First-principles data

| compound | symmetry | theory | result |
|---|---|---|---|
| SnPb5S5Se | P3m1 | PET-MAD-S 1.6 (machine-learned potential) | unit cell volume (12 atoms) 322.8 Å³ |
| Cr4BC | I422 | DFT (r2SCAN) | unit cell volume (Z = 2) 107.9 Å³ |
| V2ErRb3O8 | P-3m1 | PBE+U | unit cell volume (Z = 1) 254.4 Å³ |
| AgRhMg4 | P4/mmm | hybrid DFT (HSE06) | unit cell volume (Z = 1) 108.9 Å³ |
| Zr3SiO8 | Pmmm | SevenNet-0 (machine-learned potential) | unit cell volume (12 atoms) 126.1 Å³; volume per atom 10.51 Å³ |
| HfBa3O5 | Pmm2 | DFT (r2SCAN) | unit cell volume 161.7 Å³; number of formula units Z 1; volume per atom 17.97 Å³ |
| Sn4C3Ge | R3m | DFT (LDA) | unit cell volume (hexagonal axes) 424.2 Å³; number of atoms in the cell 24 |
| Hg7ZnSe2Te4S2 | P1 | Stillinger-Weber (force field) | unit cell volume (16 atoms) 466.0 Å³; volume per atom 29.12 Å³ |
| β-SeCl4 | - | DFT (LDA) | unit cell volume 1926 Å³; number of formula units Z 16; volume per atom 24.07 Å³ |
| Sc4AsSb2Bi | P2/m | DFT (PBEsol) | unit cell volume (8 atoms) 189.1 Å³; volume per atom 23.64 Å³ |
| NaMn2InS4 | I-42m | PBE+U | unit cell volume (Z = 2) 402.2 Å³; volume per atom 25.14 Å³ |
| Na3NO4 | Cm | DFT (r2SCAN) | unit cell volume 185.8 Å³; number of formula units Z 2 |
| PbTe3 | P4/mmm | PET-MAD-S 1.6 (machine-learned potential) | unit cell volume 135.4 Å³; number of atoms in the cell 4 |
| Bi2VTe5 | P-1 | r2SCAN+rVV10 | unit cell volume 1041 Å³; number of atoms in the cell 32; volume per atom 32.54 Å³ |
| CrCe3N | Pm-3m | MACE-MPA-0 (machine-learned potential) | unit cell volume (5 atoms) 116.2 Å³ |
| Se | Pm-3m | DFT (PBEsol) | unit cell volume (1 atom) 21.55 Å³ |
| SnGe3Se3Te | Amm2 | BEEF-vdW | unit cell volume 430.1 Å³; number of atoms in the cell 16 |
| Be2Pa3Si4 | C2/m | DFT (r2SCAN) | unit cell volume 316.3 Å³; number of atoms in the cell 18 |
| Mg4Zn4S7Se | P3m1 | r2SCAN+SOC | unit cell volume (16 atoms) 344.0 Å³ |
| rock-salt PbSe | Fm-3m | DFT (r2SCAN) | unit cell volume 234.3 Å³; number of formula units Z 4 |
| Yb3Pd4Ge4 | Immm | DFT (PBE) | unit cell volume 417.8 Å³; number of atoms in the cell 22; volume per atom 18.99 Å³ |
| Zn4CdMg3Si6As12S2 | Pmm2 | r2SCANh | unit cell volume 620.5 Å³; number of formula units Z 1; volume per atom 22.16 Å³ |
| AlMg2BiO6 | C2 | DFT (r2SCAN) | unit cell volume 234.6 Å³; number of formula units Z 2; volume per atom 11.73 Å³ |
| PdZr6Si2 | P-62m | rev-vdW-DF2 | unit cell volume (9 atoms) 179.8 Å³; volume per atom 19.98 Å³ |